DFT results

Within r2SCAN+U, NaSrCrO4 (P21/m) is found to have a valence band edge splitting ΔEv between spin channels of 2.14 eV and a conduction band edge splitting ΔEc between spin channels of 0.83 eV.

NaCa2PuO6 (P21/c) was studied in r2SCAN+U, where its valence band edge splitting ΔEv between spin channels equals 0.09 eV and its conduction band edge splitting ΔEc between spin channels equals 0.21 eV.

Within r2SCAN+U, CeMoBO6 (P21/c) is found to have a valence band edge splitting ΔEv between spin channels of 2.55 eV and a conduction band edge splitting ΔEc between spin channels of 0.04 eV.

MnCrF5 (C2/c) was studied in r2SCAN+U, where its valence band edge splitting ΔEv between spin channels equals 2.67 eV and its conduction band edge splitting ΔEc between spin channels equals 1.26 eV.

EuInI3 (Cmcm) was studied in r2SCAN+rVV10, where its valence band edge splitting ΔEv between spin channels equals 1.94 eV and its conduction band edge splitting ΔEc between spin channels equals 0.25 eV.

Rb4Ce3PuSe8 (R-3m) was studied in r2SCAN+rVV10, where its valence band edge splitting ΔEv between spin channels equals 0.01 eV and its conduction band edge splitting ΔEc between spin channels equals 0.63 eV.

Within r2SCAN+U, V3O5 (P-1) is found to have a valence band edge splitting ΔEv between spin channels of 2.46 eV and a conduction band edge splitting ΔEc between spin channels of 0.90 eV.

CoSb2F8 (C2/m) was studied in r2SCAN+U+rVV10, where its valence band edge splitting ΔEv between spin channels equals 0.14 eV and its conduction band edge splitting ΔEc between spin channels equals 0.15 eV.

Eu(OH)2Cl (P21/m) was studied in r2SCAN, where its valence band edge splitting ΔEv between spin channels equals 0.18 eV and its conduction band edge splitting ΔEc between spin channels equals 3.95 eV.

Ba3CrPu2O9 (P3m1) was studied in r2SCAN+U, where its valence band edge splitting ΔEv between spin channels equals 0.01 eV and its conduction band edge splitting ΔEc between spin channels equals 0.46 eV.

Within r2SCAN+rVV10, K4CeY3S8 (R-3m) is found to have a valence band edge splitting ΔEv between spin channels of 2.03 eV and a conduction band edge splitting ΔEc between spin channels of 0.04 eV.

Within r2SCAN+U, Cu5SnO4(BO3)2 (P21/c) is found to have a valence band edge splitting ΔEv between spin channels of 0.09 eV and a conduction band edge splitting ΔEc between spin channels of 0.11 eV.